DFT results

We ran r²SCAN on Zn3ZrSc2 in P4/mmm and found that its 3d orbital population per Sc atom (occupied states) is 2.1, its barycentre of the filled part of the Sc 3d band referenced to the Fermi energy is -1.57 eV, its 4d orbital population per Zr atom (occupied states) is 3.6, its barycentre of the filled part of the Zr 4d band referenced to the Fermi energy is -1.63 eV, its 3d orbital population per Zn atom (occupied states) is 9.9 and its barycentre of the filled part of the Zn 3d band referenced to the Fermi energy is -7.23 eV.
We ran r²SCAN+rVV10 on C4H8ClLiO2 in P212121 and found that its bulk/shear modulus ratio is 1.89, its vl is 4.08 km s⁻¹, its shear wave velocity is 2.28 km s⁻¹, its Debye-averaged speed of sound is 2.53 km s⁻¹, its θD is 358 K and its minimal lattice thermal conductivity (k_min) is 1.1 W/mK.
We ran r²SCAN+U+rVV10 on Ti7Br16 in P21/c and found that its minimum titanium–bromine bond distance d_min is 2.54 Å.
When Ti3Rh in Fm-3m is calculated with r²SCAN (remark: not the ground state), the mean atomic volume is 16 Å³/atom.
We ran r²SCAN on CrWZr4 in P4/mmm (fixed Ta4WCr cell) and found that its lowest zone-center optical phonon frequency (negative if imaginary) is 66.65 1/cm.
When InVBr3 in Pnma is calculated with r²SCAN+U+rVV10, the E_above_hull is 8 meV per atom and the density ρ is 4.89 g cm⁻³.
We ran r²SCAN on Ba6RhAg2Au in P21/c and found that its Rh-site Vzz is -0.85 ×10²¹ V/m², its asymmetry parameter η of the Rh EFG tensor is 0.92, its Ag-site Vzz is 3.11 ×10²¹ V/m² and its asymmetry parameter η of the Ag EFG tensor is 0.91.
We ran r²SCAN with HSE06 band edges on a substitutional manganese impurity at the tin site in kesterite SnZnAg2S4 (growth conditions most conducive to defect formation) (remark: further charges may be stable) and found that its defect formation energy ΔHD,q (q = -1, EF = EV) is 1.71 eV and its defect formation energy ΔHD,q (q = -2, EF = EV) is 3.13 eV.
When CoY7S5 in Cmcm is calculated with r²SCAN, the average Bader volume per Y atom is 17.3 Å3, the average Bader volume per Co atom is 36.6 Å3 and the average Bader volume per S atom is 26.8 Å3.
When Nd2Fe2O3Se2 in I4/mmm is calculated with r²SCAN, the rms thermal displacement of Nd atoms parallel to c at 298 K is 0.086 Å, the root-mean-square displacement of neodymium perpendicular to the c axis at 298 K is 0.071 Å, the rms thermal displacement of Fe atoms parallel to c at 298 K is 0.125 Å, the root-mean-square displacement of iron perpendicular to the c axis at 298 K is 0.089 Å, the rms thermal displacement of O atoms parallel to c at 298 K is 0.125 Å and the root-mean-square displacement of oxygen perpendicular to the c axis at 298 K is 0.075 Å.
We ran r²SCAN on Zn7HgS6Te2 in P3m1 and found that its lowest zone-center optical phonon frequency (negative if imaginary) is 21.47 1/cm, its directionally averaged lattice thermal conductivity κL at 300 K is 3.408 W/mK, its lattice thermal conductivity perpendicular to the c axis at 300 K is 4.278 W/mK and its average lattice thermal conductivity of the isotopically pure crystal at 300 K is 3.503 W/mK.
We ran r²SCAN on Sr6MgRu2O12 in C2/m (at 600 K) and found that its κL along a in a single 100 nm grain is 1.6 W/mK, its intragrain lattice thermal conductivity along b for a grain size of 100 nm is 1.9 W/mK and its c-axis lattice thermal conductivity of a single 100 nm grain is 1.6 W/mK.
We ran r²SCAN on AgY3SiS7 in P63 and found that its mass-specific isochoric heat capacity at 298 K is 0.427 J g⁻¹ K⁻¹.
When a substitutional tantalum impurity at the niobium site in NbYN2 in P63/mmc (site fraction 1/8) is calculated with AM05 (remark: doubtful: it includes the strain energy of another functional's geometry), the energy of substitution is -0.1 eV.
When the (10-1) surface plane of TcSbO2F8 in P21/c (outermost layer 2 F, subsurface F, from the bulk band edges) is calculated with r²SCAN+rVV10, the surface ionization potential (IP) is 10.5 eV.
When Ta2HfCN2 in Immm is calculated with GGA-PBEsol (remark: doubtful: two programs disagree under PBEsol), the lowest zone-center optical phonon frequency (negative if imaginary) is 89.33 1/cm.